Simulation summary

compound  space group  functional  remark  result
InPd3  Pm-3m, cubic  DFT (r2SCAN)  -  conventional cell volume 63.96 Å³; number of atoms in the cell 4
Ba2CdSr2Zn  Amm2, orthorhombic  vdW-DF-C09  -  conventional cell volume 435.5 Å³; number of atoms in the cell 12
weissbergite (thallium antimony disulfide)  P-1, triclinic  DFT (LDA)  -  conventional cell volume (Z = 4) 391.5 Å³
AlBHf6Sb  P-6, hexagonal  PET-OMat-S (machine-learned potential)  -  conventional cell volume 175.6 Å³; number of formula units Z 1; volume per atom 19.52 Å³
CaGeSe2  P4/mmm, tetragonal  DFT (r2SCAN)  -  conventional cell volume (4 atoms) 97.44 Å³
BaMgSe6Zr2  P-31m, trigonal  r²SCAN+rVV10  -  conventional cell volume (Z = 1) 298.1 Å³; volume per atom 29.81 Å³
ReSe4V  P-6m2, hexagonal  rev-vdW-DF2  -  conventional cell volume 119.1 Å³; number of formula units Z 1; volume per atom 19.84 Å³
NbPd6Sb  P4/mmm, tetragonal  DFT (r2SCAN)  -  conventional cell volume (Z = 1) 126.3 Å³; volume per atom 15.79 Å³
La2CeIr9  R3m  DFT (LDA)  -  conventional cell volume (hexagonal axes, Z = 3) 637.3 Å³
HfMg2Se8Sn2  P21, monoclinic  r²SCAN+rVV10  -  conventional cell volume (Z = 4) 1336 Å³; volume per atom 25.70 Å³
CrNbP3  P21/m, monoclinic  r²SCAN+rVV10  -  conventional cell volume 1217 Å³; number of formula units Z 16; volume per atom 15.21 Å³
TaCr2C2P  P63/mmc  DFT-PBEsol  -  conventional cell volume (12 atoms) 126.0 Å³
Ni3Se4Tl2  Fmmm, orthorhombic  MACE-MPA-0 (machine-learned potential)  -  conventional cell volume (36 atoms) 822.9 Å³
CdRh2Se4  Fd-3m  r²SCAN+rVV10  -  conventional cell volume 1208 Å³; number of formula units Z 8
BaCuSeF  P4/nmm  vdW-DF3-opt2  -  conventional cell volume (Z = 2) 161.0 Å³
AgMgScSe3  Cm, monoclinic  PET-OMat-S+D3(BJ) (machine-learned potential)  -  conventional cell volume (12 atoms) 320.1 Å³; volume per atom 26.67 Å³
Ag2CsRbS6  C2, monoclinic  hybrid DFT (HSE06)  -  conventional cell volume (20 atoms) 608.6 Å³
S6Sn2Ti  R-3, rhombohedral  DFT (LDA)  doubtful: it relaxed to a cell whose proportions differ from the given one's by over 8%  conventional cell volume (hexagonal axes, 27 atoms) 553.3 Å³; volume per atom 20.49 Å³
YScTi2V2Ir4  C222  hybrid DFT (HSE06)  -  conventional cell volume (Z = 2) 359.4 Å³; volume per atom 17.97 Å³
In3PSb2  Imm2, orthorhombic  DFT (LDA)  -  conventional cell volume 361.5 Å³; number of formula units Z 2
AuBa6Rh2  P-31m, trigonal  DFT (r2SCAN)  -  conventional cell volume (Z = 1) 391.9 Å³
AuCuNiSn  F-43m  DFT-PBEsol  -  conventional cell volume (16 atoms) 241.2 Å³; volume per atom 15.08 Å³
Mo3Ti4  Cm, monoclinic  DFT-PBEsol  -  conventional cell volume (Z = 2) 219.7 Å³; volume per atom 15.69 Å³
LaRuAsO  P4/nmm  DFT (r2SCAN)  -  conventional cell volume (Z = 2) 145.7 Å³